Calculated properties

C₁₈H₁₅ClN₂O₂S (space group P1̄, No. 2) by r2SCAN+rVV10 => energy above hull 258 meV/atom, cohesive energy 5.06 eV/atom, density 1.47 g/cm³
Mg3MnN3 (space group P63/mmc) by DFT-r2SCAN => energy above hull 119 meV/atom, cohesive energy 3.99 eV/atom, density 3.22 g/cm³
ZnMo2O4 (space group Fd-3m) by r2SCAN+U => energy above hull 0.0 meV/atom, density 6.34 g/cm³
NdPaN₂Se (space group I4mm, No. 107) by DFT-r2SCAN (remark: 4f levels left out) => energy above hull 45 meV/atom, density 8.34 g/cm³